formula	space group	functional	remark	alloy formation enthalpy from the R-3m parent compounds Mg2Pt3Si and Zn2Pt3Si [meV atom⁻¹]
MgZn3Pt6Si2	R3m	PET-OMAD-S (machine-learned potential)	doubtful: the cell and its end members may not have kept one structure	-7.279